First-principles data

When V3Cr5 [Im-3m] is calculated with r²SCAN, the unit cell volume is 192.1 Å³ and the number of formula units Z is 2.